Computed values

compound, space group, method, bulk modulus B [GPa]
tetragonal ScTi₃Ni₃Pt₉, No. 123, DFT (r2SCAN), 234
monoclinic sodium hexachloroniobate, No. 14, r2SCAN+rVV10, 14